Simulation summary

| crystal | space group | case | method | result |
|---|---|---|---|---|
| (001) Ti3GaC surface | Cmcm, orthorhombic | terminated by TiGa over Ti and, on the other side, terminated by Ti over C | r2SCAN | average surface energy 2.28 J/m2; tensile surface stress averaged over both faces and all in-plane directions 2.5 N/m |
| LaPdAl3 | Pnma, orthorhombic | - | r2SCAN | distance between the nearest palladium and aluminum atoms 2.43 Å; distance between the nearest lanthanum and aluminum atoms 3.17 Å |